Calculated properties

Y2Ag2Te3S (Cm)
functional: PBEsol
unit-cell volume: 418.3 Å³
number of atoms in the cell: 16
volume per atom: 26.14 Å³

Sn₇C (P4̄3m, No. 215)
functional: r2SCAN
unit-cell volume: 237.9 Å³
number of formula units Z: 1
volume per atom: 29.73 Å³